Calculated properties

| Compound | Symmetry | Method | αV/3 at 300 K (r2SCAN) [ppm/K] | Average linear thermal expansion coefficient from 300 to 1000 K calculated with r2SCAN [ppm/K] | r2SCAN-calculated mean Grüneisen constant at 300 K | αV BT (300 K, r²SCAN) [MPa/K] |
|---|---|---|---|---|---|---|
| orthorhombic PbGa2O4 | Ama2, orthorhombic | r²SCAN, quasi-harmonic to first order | 6.1 | 7.3 | 0.56 | 1.20 |